Computed values

| Compound | Symmetry | Theory | Result |
|---|---|---|---|
| La2AgInSb4 | P-4m2, No. 115 | PET-MAD-S 1.6 (machine-learned potential) | unit cell volume (8 atoms) 224.9 Å³ |
| SiB5C | C2/m | DFT-PBE | unit cell volume (Z = 4) 247.8 Å³; volume per atom 8.850 Å³ |
| Pt4Ag2Se3S3 | P3m1, No. 156 | DFT-PBEsol | unit cell volume 227.0 Å³; number of formula units Z 1; volume per atom 18.92 Å³ |
| RbAlHf2SO5 | Pmmm, No. 47 | DFT-PBE | unit cell volume (Z = 1) 165.2 Å³ |
| L12 Ag3In | - | AM05 | unit cell volume 70.98 Å³; number of atoms in the cell 4 |
| NaFeP2O6F2 | P2_1/c, No. 14 | r2SCAN+U | unit cell volume (48 atoms) 593.3 Å³; volume per atom 12.36 Å³ |
| zincblende GaBi | - | PET-MAD-S 1.6 (machine-learned potential) | unit cell volume (8 atoms) 256.9 Å³ |
| AlB2-type LuB2 | - | r2SCANh | unit cell volume (Z = 1) 33.45 Å³ |
| Zr2TiAu | P4/mmm, No. 123 | DFT-r2SCAN | unit cell volume (Z = 1) 80.14 Å³ |
| LaIrSbO6 | P312, No. 149 | SevenNet-l3i5 (machine-learned potential) | unit cell volume 128.5 Å³; number of atoms in the cell 9 |
| VAs | I4_1md, No. 109 | DFT-PBEsol | unit cell volume 117.3 Å³; number of atoms in the cell 8; volume per atom 14.66 Å³ |
| La2Pd3PtP4 | P-4m2, No. 115 | DFT-r2SCAN | unit cell volume (Z = 1) 180.3 Å³; volume per atom 18.03 Å³ |